{"compound": "InP(110)/Mg interface", "method": "r2SCAN with HSE06 band edges", "remark": "this method failed a lab check: a barrier's change between two contacts on one III–V crystal; this method failed a lab check: a barrier's change between two nitrides or other such compounds on Si or Ge", "n-type SBH [eV]": 0.0296, "p-type SBH [eV]": 1.31}
{"compound": "H_i at the Au(001)/InP(001) interface", "system": "1.43×10¹⁴ atoms/cm²", "method": "DFT-r2SCAN", "remark": "an idealized interface; this method failed its lab check on Si and Ge", "electron Schottky barrier height [eV]": 0.29, "Schottky barrier height for holes [eV]": 0.74}
{"compound": "AlGaAs₂(001)/TiSi interface", "method": "r2SCAN with HSE06 band edges", "remark": "this method failed a lab check: a barrier's change between two contacts on one III–V crystal; this method failed a lab check: a barrier's change between two nitrides or other such compounds on Si or Ge", "n-type SBH [eV]": 0.70, "p-type SBH [eV]": 1.04}
{"compound": "Si(100)/NiSi interface, with interfacial F", "method": "r2SCAN with HSE06 band edges", "remark": "this method failed its lab check", "n-type SBH [eV]": 0.64, "p-type SBH [eV]": 0.48}